| formula | space group | functional | strongest infrared line [cm-1] | strongest infrared line's intensity [km/mol] | total infrared intensity [km/mol] | highest polar longitudinal frequency [cm-1] |
|---|---|---|---|---|---|---|
| magnesium ferrite (MgFe2O4) | Cmcm | r2SCAN+U and HSE06 | 289 | 2345 | 6698 | 710 |
| BaSbAsO6 | P312 | r2SCAN | 513 | 2150 | 5647 | 721 |
| CdCN3H6I3 | Cc | r2SCAN+rVV10 and r2SCAN | 1682 | 878 | 7545 | 3642 |
| KCN | Pmmn | r2SCAN | 165 | 78.8 | 268 | 2143 |
| Zn2GeSiN4 | I-4 | r2SCAN | 647 | 2327 | 7556 | 936 |
| PtZnBi2O6 | P2_1/c | r2SCAN | 359 | 1117 | 8231 | 607 |
| Y5Gd11O24 | C2 | r2SCAN and HSE06 | 273 | 3987 | 33342 | 603 |
| Ba3P2Se4O4 | P-1 | r2SCAN | 1061 | 1219 | 5843 | 1083 |
| thallium tetrachloroaurate (TlAuCl4) | C2/c | r2SCAN+rVV10 and r2SCAN | 348 | 105 | 355 | 358 |
| SnGeS2 | Pmc2_1 | r2SCAN+rVV10 and r2SCAN | 187 | 916 | 2608 | 323 |
| CaBa4F10 | I4/m | r2SCAN | 189 | 1178 | 3483 | 365 |
| MnHf(SO4)3 | R3c | r2SCAN+U and HSE06 | 965 | 3008 | 16101 | 1316 |
| MoTaCa2O6 | C2/m | r2SCAN+U and HSE06 | 558 | 2213 | 11775 | 766 |
| pseudocubic Si3P4 | P-43m | r2SCAN | 516 | 1370 | 2243 | 532 |
| InAs3O9 | Cc | r2SCAN | 855 | 1144 | 7753 | 1008 |
| LuAP (LuAlO3) | Imma | r2SCAN | 402 | 815 | 4020 | 810 |
| denningite-type MnCuTe4O10 | - | r2SCAN+U and HSE06 | 303 | 3626 | 12949 | 758 |
| SnNa4O3 | Cc | r2SCAN | 512 | 558 | 2783 | 610 |
| K3LiSi4 | Pnma | r2SCAN | 464 | 390 | 1438 | 498 |
| CsMgBr3 | P63/mmc | r2SCAN+rVV10 and r2SCAN | 265 | 335 | 690 | 298 |
| ZnMg3O4 | Cmmm | r2SCAN | 376 | 1526 | 4878 | 686 |
| Ba2NdNbO6 | C2/m | r2SCAN | 470 | 1727 | 13494 | 678 |
| kotoite-type manganese orthoborate | - | PBEsol+U | 1237 | 2525 | 8061 | 1359 |
| AlGaSrSe4 | P4/nbm | r2SCAN+rVV10 and r2SCAN | 240 | 553 | 1694 | 419 |
| Ca10V3O12(PO4)3F2 | P-6 | r2SCAN | 826 | 5128 | 26672 | 1093 |
| MgCa2TeO6 | P2_1/c | r2SCAN | 421 | 788 | 6540 | 763 |
| ZrTeO5 | C2/c | r2SCAN | 743 | 2490 | 8407 | 967 |
| Cd2Hg2MgSe5 | I-4m2 | r2SCAN+rVV10 and r2SCAN | 136 | 725 | 2159 | 313 |
| Ni3Mo2O11Se | P-1 | r2SCAN+U and HSE06 | 559 | 3153 | 12214 | 1011 |
| Ga4CaO7 | C2/c | r2SCAN | 478 | 903 | 6799 | 833 |
| HgSrAs2O7 | P-1 | r2SCAN | 806 | 789 | 5864 | 939 |
| indium vanadate (InVO4) | I4_1/amd | r2SCAN | 793 | 3192 | 6116 | 953 |